Simulation summary

According to DFT-r2SCAN, Rb₂PbGeO₄ (Pmmn) has a cell volume per atom of 19 Å³/atom.
At the r2SCAN with spin–orbit coupling level, AgSn2As3 (Cc) (remark: The undoped crystal's own electrons and holes change the coefficient by 10 μV/K or more up to 10¹⁹ per cm³ at 300 K, up to 10²⁰ at 600 K and up to 10²⁰ at 900 K, and the second set's often at heavier doping and lower temperature too. Those values, of which some even have their sign reversed, hang on the overlap, and on giving electrons and holes the same relaxation time. r2SCAN can close a real gap. HSE06 gives these bands a gap of 0.04 eV) shows an intrinsic charge-carrier density (n_i, 300 K) of 1e+19 cm⁻³, an intrinsic charge-carrier density (n_i, 600 K) of 2.8e+19 cm⁻³ and an intrinsic charge-carrier density (n_i, 900 K) of 5.9e+19 cm⁻³.
According to DFT-r2SCAN, an YIrSi₃(001) slab (I4mm) (outermost layer a half-occupied layer of Y, subsurface Ir) has a vacuum work function of 3.0 eV.
At the DFT-HSE06 level, N-site Si in phenacite-type germanium nitride (site multiplicity 6, Wyckoff letter h, frac. coords 0.33 0.3 0.25) shows a charge-state transition level (+2/+1) referenced to the VBM of 1.23 eV, a charge-state transition level (+2/+1) under the CBM of 2.47 eV, a charge-state transition level (+1/0) referenced to the VBM of 2.98 eV, a charge-state transition level (+1/0) under the CBM of 0.72 eV, a charge-state transition level (0/−1) referenced to the VBM of 3.23 eV and a charge-state transition level (0/−1) under the CBM of 0.47 eV.
According to DFT-PBEsol, scandium(III) selenide (Pnma) (+4.5% biaxial strain in (001), no Poisson relaxation) has a minimum optical phonon frequency ω_min at the Γ point (imaginary modes negative) of 48.60 cm⁻¹.
At the DFT-HSE06 level, Cu13Co2 (C2/m) (remark: doubtful: it includes the strain energy of another functional's geometry) shows a formation enthalpy of 0.0 eV/atom.
At the DFT-r2SCAN level, Sc₂Mg₂Cu₂AgZn (P4̄m2) shows a reflection dip wavelength λ_dip of 450 nm and a R_min at the reflectivity dip of 38 %.
At the r2SCAN+rVV10 with HSE06 band edges level, Te-site O in yttrium(III) telluride (R3̄m) (Wyckoff position 6c at (0, 0, 0.22), growth conditions giving the defect its lowest formation energy) shows a defect formation energy at the valence band maximum (q = 0) of 0.90 eV.
At the r2SCAN with HSE06 band edges level, O-site F in ordered Hf₀.₈₇₅Zr₀.₁₂₅O₂ (P1) (crystallographic site 1a located at 0.19, 0.55, 0.4) shows a charge-state transition level (+1/0) referenced to the VBM of 5.07 eV and a charge-state transition level (+1/0) under the CBM of 0.83 eV.
According to DFT-r2SCAN, YHfPd2 (R-3m) has a N(E_F) with SOC of 0.72 per eV per atom.
At the DFT-r2SCAN level, Fe3Sc on amorphous ZrO2 (remark: a learned potential made the glass) shows a separated-electrode WF of 3.222 eV and an unrelaxed work of separation of 4.014 J m-2.
According to DFT-r2SCAN, PtAsP (P2₁/c) has a σ_abs/V for a small spherical nanoparticle in water at λ = 400–700 nm of 6.6 μm²/μm³ and a σ_abs/V for a small spherical nanoparticle in water at λ = 700–1350 nm of 0.74 μm²/μm³.
According to DFT-PBEsol, Be12SiB6 (Pmm2) (wavelength: 633, thickness: 10) has a minimum plasma energy over polarizations of 3.79 eV, a ratio of the two largest principal plasma energies (smaller/larger) of 0.97, an energy width ΔE of the transparent range above the lowest plasmon resonance of 0.00 eV, a R(633 nm) of 33 %, a plasmonic quality factor −ε_1/ε_2 at 633 nm of 0.44 and a lightness in CIE L*a*b* colour space of 46.
According to r2SCAN+rVV10 and r2SCAN, chalcopyrite cadmium tin phosphide has a main Raman peak position of 299 cm⁻¹, a strongest Raman peak area as % of total spectral area of 64, a Raman efficiency (strongest line) of 7500 ×10⁻⁹ per cm per sr, a differential Raman cross section per unit volume summed over all lines of 12000 ×10⁻⁹ per cm per sr and a ⟨ε_∞⟩ of 10.62. Experiment gives it an electronic permittivity of 10 (chalcopyrite, 300 K, unpolarized, infrared).
At the Boltzmann equation in r2SCAN level, SrGa₂Ge₂O₈ (P2₁/c) shows a r2SCAN BTE coherent share of κ_lat at 300 K of 14.93 %, a max/min LTC anisotropy at 300 K (DFT-r2SCAN + BTE) of 1.27 and a mean phonon Γ/ω at 300 K (r2SCAN BTE) of 1.81 %.
At the r2SCAN+rVV10 shifted to the HSE06 gap level, C₇H₉ClN₄O₄S (P1̄) shows a theoretical blueshift of the absorption onset from the bandgap of 0.11 eV, a direct absorption edge (α = 10 μm⁻¹) of 2.94 eV, an optical absorption coefficient for vertical transitions at a wavelength of 589 nm of 0.00 per μm and an ideal solar conversion efficiency of a 0.5 micron thick PV cell without phonon-assisted absorption of 6.2 %.